Task: estimate the r2SCAN+rVV10 result for HgCd3Se4 (P-43m).
Answer: phonon free energy Fph(50 K) 20 meV per atom, phonon free energy Fph(100 K) 12 meV per atom, phonon free energy Fph(200 K) -18 meV per atom, phonon free energy Fph(298 K) -60 meV per atom, phonon free energy Fph(600 K) -230 meV per atom and phonon free energy Fph(1000 K) -517 meV per atom